## monoclinic HfO2 (P21/c), S on O's site next to Si on Hf's site
r²SCAN results
remark: S_O–Si_Hf(+4) has rearranged away from the named sites; a level of S_O–Si_Hf may be missing
binding energy (positive if they attract) (S_O(+4) + Si_Hf(0) → S_O–Si_Hf(+4)): 3.51 eV